Simulation summary

- Cs<sub>2</sub>Al<sub>2</sub>P<sub>2</sub>S in C2/m, monoclinic: SevenNet-l3i5 (machine-learned potential) unit cell volume (14 atoms) 407.7 Å³, volume per atom 29.12 Å³
- YPdCd in P-62m, hexagonal: r2SCAN unit cell volume 194.5 Å³, number of formula units Z 3
- LaFeGe3 in I4mm: r2SCAN unit cell volume 187.8 Å³, number of atoms in the cell 10, volume per atom 18.78 Å³
- anatase titanium dioxide: PET-OMat-S+D3(BJ) (machine-learned potential) volume of the conventional unit cell (12 atoms) 137.9 Å³
- CsVI<sub>3</sub> in P6<sub>3</sub>/mmc, hexagonal: r2SCAN cell volume (10 atoms) 405.9 Å³
- Ti2ZrPd4Ge2Si2 in Immm: PBEsol unit cell volume (Z = 2) 338.3 Å³, volume per atom 15.38 Å³
- calcium thioaluminate (CaAl<sub>2</sub>S<sub>4</sub>) in I422, tetragonal: SG4 unit cell volume (Z = 2) 294.1 Å³
- Y<sub>5</sub>Rh<sub>2</sub>Sn in I4/mcm, tetragonal: r2SCAN cell volume 812.2 Å³, number of atoms in the cell 32